{"compound": "RbInMo2O8", "space_group": "P-3m1", "method": "r²SCAN", "bulk modulus [GPa]": 32}
{"compound": "NiPt3Si4", "space_group": "P2_1/m", "method": "r²SCAN", "bulk modulus [GPa]": 189}
{"compound": "Au2Bi3Sr2", "space_group": "C2/m", "method": "r2SCAN+rVV10", "bulk modulus [GPa]": 55}
{"compound": "ScPt2In", "space_group": "I-4m2", "method": "MACE-MPA-0 (machine-learned potential)", "bulk modulus [GPa]": 137}